* strontium aluminum arsenide (Sr3AlAs3) (Cmce, No. 64): HSE06+SOC σaa/τ at zero doping and T = 900 K 0.00028 ×10¹⁸ per Ω m s, undoped electrical conductivity over relaxation time along the b axis at 900 K 0.00046 ×10¹⁸ per Ω m s, c-axis electrical conductivity per relaxation time σ/τ of the undoped material at 900 K 0.00057 ×10¹⁸ per Ω m s
* Sc-Zr compound Sc4Zr (I4/m, No. 87): r2SCAN number of electrons per f.u. not assigned to any atom 0.04
* CaPbC2O6 (R-3, No. 148): r2SCAN electric field gradient Vzz at Ca -1.17 ×10²¹ V/m², asymmetry parameter η of the Ca EFG tensor 0.00, Ca NQCC (absolute value) 1.16 MHz, highest Ca NQR frequency 0.248 MHz, electric field gradient Vzz at Pb -4.34 ×10²¹ V/m², asymmetry parameter η of the Pb EFG tensor 0.00
* La2CuZn (P4/mmm): r2SCAN electron occupation of the 3d subshell per zinc atom 9.9, zinc 3d band centre (filled states only, Fermi level at zero) -7.21 eV
* titanium tantalum tungsten carbide (Ti3TaWC5) (R3m, No. 160), neutral Ta monovacancy (V(Ta)), 40-atom simulation cell, with respect to the elemental phases: HSE06 (remark: doubtful: it includes the strain energy of another functional's geometry) defect formation energy 6.97 eV
* N3H12Ga2P3O12 (C2/c, No. 15): r2SCAN energy above the convex hull 0.0 meV/atom, E_coh 4.35 eV atom⁻¹, theoretical density 2.74 g/cc; vs expt.: N3H12Ga2P3O12 (monoclinic): density = 2.73 g/cm³ (calculated from X-ray cell)
* GeSe2 (germanium diselenide) (Fdd2, No. 43), Ge monovacancy (V(Ge)), Wyckoff position 8a at (0, 0, 0), chemical potentials most favourable to the defect: r2SCAN+rVV10 with HSE06 band edges (remark: further charges may be stable; From another starting structure this defect rearranged the whole cell, so a lower form exists, its energies are upper limits, and its levels may be wrong) E_form (EF at midgap) 1.37 eV
* BaIn2Ga2 (I4/mmm): r2SCAN optical dielectric constant (real part, 633 nm) 0.72, dielectric loss factor ε″ at 633 nm wavelength 27